Mg3HfZn4 in I4/mmm / DFT-r2SCAN / second-order elastic constant C11 146 GPa / second-order elastic constant C12 3.2 GPa / second-order elastic constant C13 61.7 GPa / second-order elastic constant C33 81.0 GPa / second-order elastic constant C44 55.0 GPa / second-order elastic constant C66 34.4 GPa
CdPt2In in Pmm2 / WC / calculated E_gap 0.00 eV